DFT results

1. Ac2Ge2Te (No. 166): r²SCAN+D4 unit cell volume (hexagonal axes, Z = 3) 456.4 Å³, volume per atom 30.43 Å³
2. Ga2SSeTe (No. 9): r2SCAN unit cell volume (20 atoms) 550.0 Å³
3. Al4FeIr3 (No. 123): r2SCAN unit cell volume 103.2 Å³, number of formula units Z 1
4. BiMg2 (No. 191): PBE unit cell volume (Z = 1) 78.68 Å³
5. Cl6Cs2PbSn (No. 83): PET-OMat-S+D3(BJ) (machine-learned potential) unit cell volume (Z = 1) 346.4 Å³
6. BST50 (BaSrTi2O6) (No. 225): CHGNet 0.3.0 (machine-learned potential) unit cell volume 508.1 Å³, number of atoms in the cell 40
7. B6CoV2 (No. 166): r2SCAN unit cell volume (hexagonal axes) 211.1 Å³, number of atoms in the cell 27, volume per atom 7.820 Å³
8. NbPdTi2 (No. 123): r²SCAN+rVV10 unit cell volume 64.92 Å³, number of formula units Z 1
9. NaCl-type barium sulfide: PBEsol unit cell volume (8 atoms) 255.0 Å³, volume per atom 31.87 Å³
10. MgZrO3 (I4/mcm): MACE-MPA-0 (machine-learned potential) unit cell volume 259.3 Å³, number of formula units Z 4
11. tantalum nitride (TaN) (No. 194): PBEsol unit cell volume 42.37 Å³, number of formula units Z 2
12. Cd4STe3 (No. 221): r2SCAN unit cell volume 211.3 Å³, number of formula units Z 1